Computed values

Compound  Space group  Method  Result
Ti6CoS2 (titanium cobalt sulfide)  P-62m, hexagonal  DFT-r2SCAN  nearest neighbours (Ti–Co) 2.37 Å; nearest neighbours (Ti–S) 2.55 Å
intermetallic MgPd14Al  P4/mmm, tetragonal  DFT-r2SCAN  nearest neighbours (Pd–Al) 2.72 Å; nearest neighbours (Pd–Pd) 2.73 Å; nearest neighbours (Mg–Pd) 2.74 Å